DFT results

BaHg2ZnS4 (space group I222) by r2SCAN+rVV10 → unit-cell volume 398.2 Å³, number of atoms in the cell 16
HfTa5C6 (space group #164) by PET-OMAD-S (machine-learned potential) → unit cell volume 133.5 Å³, number of formula units Z 1
Y2Pt4CuSb3 (space group P-4m2) by DFT-r2SCAN → volume of the unit cell 207.1 Å³, number of atoms in the cell 10, volume per atom 20.71 Å³
anti-Ruddlesden-Popper Ca4Sb2O (space group #139) by rev-vdW-DF2 → cell volume 352.4 Å³, number of formula units Z 2
K2PbSnBi2 (space group #156) by optB86b-vdW → unit cell volume (Z = 1) 233.1 Å³
α-cristobalite SiO2 (space group P43212) by Vashishta (force field) → volume of the conventional unit cell 162.5 Å³, number of formula units Z 4
Zn3SnSe4 (space group #121) by DFT (LDA) → cell volume V 393.1 Å³, number of formula units Z 2, volume per atom 24.57 Å³
SrCa3Cu (space group #63) by DFT-PBE → unit cell volume 743.6 Å³, number of formula units Z 4
TiWAlC (space group #186) by DFT-PBEsol → volume of the unit cell 105.2 Å³, number of formula units Z 2
B82-Zr2Al (space group P63/mmc) by DFT-PBEsol → cell volume (6 atoms) 119.8 Å³
SrPd4Si2 (space group #136) by DFT-PBEsol → cell volume 231.8 Å³, number of formula units Z 2
KNa2Sc3Se6 (space group Cm) by DFT-r2SCAN → unit cell volume 587.4 Å³, number of formula units Z 2
CeRu2OsB2 (space group #65) by DFT-r2SCAN → cell volume 158.9 Å³, number of formula units Z 2, volume per atom 13.24 Å³
Ge5SnN8 (space group #82) by rev-vdW-DF2 → conventional cell volume (28 atoms) 344.9 Å³
karrooite (MgTi2O5) by PBE+D3 → unit-cell volume 365.1 Å³, number of formula units Z 4
wolframite-type ScTaO4 by DFT-PBEsol → cell volume V 138.5 Å³, number of atoms in the cell 12, volume per atom 11.54 Å³
Ga2Al2As2PSb (space group #3) by GFN1-xTB (tight binding) → cell volume V 188.3 Å³, number of formula units Z 1
Ba3HfP3 (space group #14) by r2SCAN+rVV10 → cell volume V (28 atoms) 901.6 Å³, volume per atom 32.20 Å³
CsCuO (space group #141) by DFT-r2SCAN → volume of the unit cell 648.7 Å³, number of atoms in the cell 24
Hf4TiTa5Si6 (space group P3) by DFT-PBEsol → unit cell volume (Z = 1) 264.8 Å³
ZrTiTaNb (space group #216) by DFT-r2SCAN → cell volume V 305.8 Å³, number of atoms in the cell 16
TiCl2 (space group #15) by r2SCAN+U+rVV10 → unit cell volume 547.9 Å³, number of formula units Z 8
Y3VO6 (space group #148) by r2SCAN+U → unit cell volume (hexagonal axes) 816.0 Å³, number of atoms in the cell 60
Ti3RuPd4 (space group #123) by DFT-r2SCAN → volume of the conventional unit cell 120.2 Å³, number of atoms in the cell 8